r²SCAN with HSE06 band edges gives N substituting for S in B2 C1 S1 in I-42d a (0/-) defect level above the top of the valence band of 0.07 eV and a (0/-) defect level below the bottom of the conduction band of 2.15 eV.